Simulation summary

| Formula | Symmetry | Theory | Atomic volume [Å³/atom] |
|---|---|---|---|
| Mg6ZrS8 | Fm-3m | r2SCAN meta-GGA | 19 |
| AuGe₄ | P3₁21 | r2SCAN meta-GGA | 20 |
| La₂C₂As₄ClF | Pm | PET-MAD-S 1.6 (machine-learned potential) | 26 |
| GaAlSeS₂ | Cmc2₁ | HSE06+D3 | 20 |